DFT results

HfZrS2O2 [Cmmm] / PBE / unit cell volume: 206.7 Å³ / number of atoms in the cell: 12
δ-Ni2Al3 [P-3m1] / r2SCAN / unit cell volume (5 atoms): 67.60 Å³
GaAl2Sb3 [P3m1] / LDA / cell volume (6 atoms): 168.6 Å³ / volume per atom: 28.11 Å³
Sc2MoO6 [P-31m] / r2SCAN / unit-cell volume: 120.1 Å³ / number of formula units Z: 1 / volume per atom: 13.34 Å³
L12 LuAl3 / PET-OMAD-S (machine-learned potential) / unit cell volume (Z = 1): 71.80 Å³
TaNbO5 [Cmcm] / PET-MAD-S 1.6 (machine-learned potential) / cell volume V (28 atoms): 525.0 Å³
YbMn2Sb2 [P-3m1] / PBEsol (remark: not the ground state) / unit-cell volume: 109.3 Å³ / number of formula units Z: 1
ZnTi2Te4 [Cm] / r2SCAN / volume of the conventional unit cell (14 atoms): 383.6 Å³
AgGaSeTe [R3m] / PBE+D3(BJ) / unit cell volume (hexagonal axes): 294.1 Å³ / number of atoms in the cell: 12
YTOS (Y2Ti2O5S2) [I4/mmm] / r2SCAN+rVV10 / unit cell volume: 323.8 Å³ / number of formula units Z: 2
In4As3N [P-43m] / optB86b-vdW / cell volume V: 200.8 Å³ / number of formula units Z: 1
La3BiO6 [I2_13] / r2SCAN / conventional cell volume: 1456 Å³ / number of formula units Z: 8